Computed values

Compound	Space group	Theory	Result
HfP$_{2}$S$_{6}$	R3, No. 146	vdW-DF3-opt2	unit cell volume (hexagonal axes) 617.5 Å³; number of formula units Z 3
PtTe$_{5}$	P2/m, No. 10	r2SCAN+D4	unit cell volume (6 atoms) 176.2 Å³; volume per atom 29.37 Å³
ordered SnS$_{1.5}$Te$_{0.5}$	C2/m, No. 12	r2SCAN+D3(BJ)	unit cell volume (24 atoms) 615.3 Å³
Sc6ZrGe	P-6m2	r²SCAN	unit cell volume (Z = 1) 181.7 Å³
Pa$_{3}$Mn$_{2}$Al$_{3}$	C2/m, No. 12	r²SCAN	unit cell volume 307.4 Å³; number of atoms in the cell 16
ordered Mg$_{0.5}$Zn$_{1.5}$La	P4/mmm, No. 123	r2SCAN+SOC	unit cell volume (6 atoms) 139.1 Å³
Sn3TeSe2	Immm	r2SCAN+rVV10	unit cell volume (Z = 2) 341.5 Å³; volume per atom 28.46 Å³
AgYSTe	R3m	GGA-PBEsol	unit cell volume (hexagonal axes, Z = 3) 283.6 Å³
ordered Ba$_{0.5}$Ca$_{1.5}$CoNaN	Fmmm, No. 69	SevenNet-0 (machine-learned potential)	unit cell volume (40 atoms) 862.4 Å³
ZnV3O6	R3	r²SCAN	unit cell volume (hexagonal axes, 30 atoms) 298.5 Å³; volume per atom 9.950 Å³
ZrTaNi	Pnma	r²SCAN	unit cell volume (Z = 4) 208.2 Å³; volume per atom 17.35 Å³
CaZn$_{2}$As$_{2}$	P-3m1, No. 164	PET-OMAD-S+D3(BJ) (machine-learned potential)	unit cell volume 97.15 Å³; number of atoms in the cell 5